Calculated properties

According to DFT-PBEsol, L10 MnGa (remark: not the ground state) has a volume of the conventional unit cell (2 atoms) of 25.61 Å³.

According to DFT-PBE, NbZr$_{5}$N$_{6}$ in C2/m, no. 12 has a cell volume V of 285.7 Å³ and a number of formula units Z of 2.